Calculated properties

Ag2MnGeS4 in I-4, (110) surface, ending in half a plane of AgMn over S by r²SCAN -> on-site magnetic moment μ of the outermost Mn atoms 4.15 μ_B
Co2Ni3Cu (100) in #123, a half layer of Co2Cu termination above 3 Ni by r²SCAN -> on-site magnetic moment μ of the outermost Co atoms 2.09 μ_B, on-site magnetic moment μ of the outermost Ni atoms 0.77 μ_B
Pr5GeSi2 (110) in #140, a half layer of Pr2Ge2 termination above 2 Pr by r²SCAN (remark: 4f moments left out) -> on-site magnetic moment μ of the outermost Pr atoms 0.16 μ_B
GdFe2Si2 in I4/mmm, (103) surface, ending in Fe over Si by r²SCAN -> on-site magnetic moment μ of the outermost Fe atoms 2.55 μ_B, on-site magnetic moment μ of the outermost Gd atoms 7.10 μ_B